First-principles data

ScSbF$_6$ in Pna2$_1$ was studied in r2SCAN+rVV10, where its total magnetization per formula unit equals 0.00 Bohr magnetons.
Within r2SCAN, ScH2I in P21/m is found to have a magnetic moment of 0.00 μB/formula unit.